Computed values

When monoclinic SnIr2Sr2 in C2/c is calculated with r2SCAN+rVV10, the unit cell volume is 488.2 Å³, the number of formula units Z is 4 and the volume per atom is 24.41 Å³.

When monoclinic Al2GaInB2Sb6 in Cm is calculated with HSE06, the unit-cell volume is 630.4 Å³ and the number of atoms in the cell is 24.

When orthorhombic Ga3Ni3ZrHf2 in Amm2 is calculated with r²SCAN, the unit cell volume (18 atoms) is 274.3 Å³ and the volume per atom is 15.24 Å³.

When V4Al23 in P63/mmc is calculated with HSE12s, the unit cell volume is 848.1 Å³, the number of atoms in the cell is 54 and the volume per atom is 15.71 Å³.